r2SCAN gives CaBiO$_{3}$ (calcium bismuth oxide) (R3) a bulk elastic modulus of 115 GPa.